## hexagonal Pt2Si
DFT (r2SCAN) results
remark: has imaginary modes
wavenumber of the most imaginary phonon mode: -44 cm-1
phonon cut-off frequency ν_max: 418 cm-1

## La4NiO8 [Cmmm]
r2SCAN+U results
remark: has imaginary modes
wavenumber of the most imaginary phonon mode: -130 cm-1
phonon cut-off frequency ν_max: 709 cm-1
highest zone-center longitudinal optical phonon frequency: 697 cm-1

## AgSc(SeO3)2 [Pnma]
DFT (r2SCAN) results
remark: has imaginary modes
wavenumber of the most imaginary phonon mode: -79 cm-1
phonon cut-off frequency ν_max: 889 cm-1
highest zone-center longitudinal optical phonon frequency: 889 cm-1

## Sr4MnPdO8 [Cmmm]
r2SCAN+U results
remark: has imaginary modes
wavenumber of the most imaginary phonon mode: -97 cm-1